Calculated properties

We ran BEEF-vdW on FrRb₂Ag₃Sb₂ (R-3m) and found that its conventional cell volume (hexagonal axes, Z = 3) is 910.2 Å³ and its volume per atom is 37.93 Å³.
We ran r2SCAN on FePtP (P4/nmm) and found that its unit cell volume is 78.60 Å³, its number of atoms in the cell is 6 and its volume per atom is 13.10 Å³.
We ran rVV10 on Al₅BN₆ (P-62m) and found that its unit cell volume is 146.1 Å³ and its number of atoms in the cell is 12.
We ran r2SCAN on CuGa₂SbS₂ (I-4m2) and found that its conventional cell volume is 262.8 Å³ and its number of formula units Z is 2.
When Zn3InO4 (I-42m) is calculated with r2SCAN, the unit cell volume (Z = 2) is 209.3 Å³.
We ran r2SCAN on V₃Mn₅Si₁₆ (I4/mmm) and found that its unit cell volume (Z = 2) is 568.3 Å³.
We ran rigid-ion Morse (force field) on BaSrTi₂O₆ (I4mm) (remark: doubtful) and found that its cell volume is 249.2 Å³ and its number of atoms in the cell is 20.
When Ca₂LaNbO₆ (I4/m) is calculated with r2SCAN, the unit cell volume is 289.7 Å³ and the number of atoms in the cell is 20.
We ran r2SCAN on HfSnS₄ (Pnc2) and found that its conventional cell volume (Z = 2) is 266.5 Å³.
We ran r²SCAN+rVV10 on ilmenite-type MgGeO3 (R-3) and found that its unit cell volume (hexagonal axes, Z = 6) is 288.9 Å³.
When TiTa3O8 (P4/mmm) is calculated with MACE-MPA-0 (machine-learned potential), the cell volume V is 123.7 Å³ and the number of atoms in the cell is 12.
When TaRu₃ (Pm-3m) is calculated with PBE, the unit cell volume (Z = 1) is 59.18 Å³ and the volume per atom is 14.79 Å³.
When Bi₂SO₅ (P1) is calculated with r2SCAN, the unit cell volume is 115.3 Å³ and the number of atoms in the cell is 8.
When ZrMoS₄ (Pmmn) is calculated with GFN1-xTB (tight binding) (remark: doubtful: it relaxed to a cell whose proportions differ from the given one's by over 8%), the unit-cell volume is 233.9 Å³, the number of formula units Z is 2 and the volume per atom is 19.49 Å³.
We ran PBEsol on TiMnRh₂ (P4/mmm) (remark: not the ground state) and found that its unit-cell volume is 55.16 Å³ and its number of formula units Z is 1.
When MgCd4Se5 (I-4) is calculated with r2SCAN, the unit cell volume (20 atoms) is 566.4 Å³ and the volume per atom is 28.32 Å³.